Crystal  Space group  Case  Method  Remark  Result
NbP2Se6  P1, triclinic  double counting: fixed, bands: r2scan, kelvin: 600  r2SCAN+DMFT at 600 K with a fixed double counting  -  magnetic-ion character at the poorer band edge in DMFT, set to 0 if gapless or if a wide band determines the gap 67 %
CoPdAu6  Fm-3m, cubic  double counting: fixed, bands: r2scan, kelvin: 600  r2SCAN+DMFT at 600 K with a fixed double counting  -  magnetic-ion character at the poorer band edge in DMFT, set to 0 if gapless or if a wide band determines the gap 0.00 %
ScHf2TiFe4Sn4  Pm, monoclinic  j: 0.7, double counting: fixed, bands: r2scan, kelvin: 600  r2SCAN+DMFT at 600 K with J = 0.7 eV and a fixed double counting  -  magnetic-ion character at the poorer band edge in DMFT, set to 0 if gapless or if a wide band determines the gap 0.00 %
RuIr3O8  Immm, orthorhombic  double counting: following, bands: r2scan, kelvin: 600  r2SCAN+DMFT at 600 K  -  magnetic-ion character at the poorer band edge in DMFT, set to 0 if gapless or if a wide band determines the gap 0.00 %; quasi-particle weight from dynamical mean-field theory 0.89
V6RuTl  Pm-3, cubic  double counting: fixed, bands: r2scan, kelvin: 600  r2SCAN+DMFT at 600 K with a fixed double counting  -  magnetic-ion character at the poorer band edge in DMFT, set to 0 if gapless or if a wide band determines the gap 0.00 %
Ca2Pd5Au2Bi  P4/mbm  -  r2SCAN+DMFT at 600 K with a fixed double counting  -  magnetic-ion character at the poorer band edge in DMFT, set to 0 if gapless or if a wide band determines the gap 0.00 %
holmium nickelate perovskite  Pnma, orthorhombic  double counting: following, bands: r2scan, kelvin: 600  r2SCAN+DMFT at 600 K with no U on the anions  4f levels left out  magnetic-ion character at the poorer band edge in DMFT, set to 0 if gapless or if a wide band determines the gap 0.00 %
Er2Tc3Os  P63/mmc  -  PBEsol+DMFT at 600 K with a fixed double counting  4f levels left out  magnetic-ion character at the poorer band edge in DMFT, set to 0 if gapless or if a wide band determines the gap 0.00 %
GeV3O9  P4/ncc, tetragonal  double counting: following, bands: r2scan, kelvin: 600  r2SCAN+DMFT at 600 K  -  magnetic-ion character at the poorer band edge in DMFT, set to 0 if gapless or if a wide band determines the gap 8 %
FeCo2Pd2Pt  Cmmm, orthorhombic  -  PBEsol+DMFT at 600 K with a fixed double counting  -  magnetic-ion character at the poorer band edge in DMFT, set to 0 if gapless or if a wide band determines the gap 0.00 %; DMFT average long-lived local moment per Fe atom 2.86 μB
BaV4O9  P2/c, monoclinic  -  r2SCAN+DMFT at 600 K  -  magnetic-ion character at the poorer band edge in DMFT, set to 0 if gapless or if a wide band determines the gap 48 %
Mn2FeGa3  Cmce  -  PBEsol+DMFT at 600 K with a fixed double counting  -  magnetic-ion character at the poorer band edge in DMFT, set to 0 if gapless or if a wide band determines the gap 0.00 %
Zn2V4O9  P-1, triclinic  double counting: fixed, kelvin: 600  r2SCAN+DMFT at 600 K with a fixed double counting  -  magnetic-ion character at the poorer band edge in DMFT, set to 0 if gapless or if a wide band determines the gap 0.00 %
Sr8Mo8O23  I4/mmm, tetragonal  double counting: following, bands: pbesol, kelvin: 600  PBEsol+DMFT at 600 K  -  magnetic-ion character at the poorer band edge in DMFT, set to 0 if gapless or if a wide band determines the gap 0.00 %
YThCoC2  I4mm, tetragonal  double counting: fixed, bands: pbesol, kelvin: 600  PBEsol+DMFT at 600 K with a fixed double counting  -  magnetic-ion character at the poorer band edge in DMFT, set to 0 if gapless or if a wide band determines the gap 0.00 %
Sc3CoAs2  Pnma  -  PBEsol+DMFT at 600 K with a fixed double counting  -  magnetic-ion character at the poorer band edge in DMFT, set to 0 if gapless or if a wide band determines the gap 0.00 %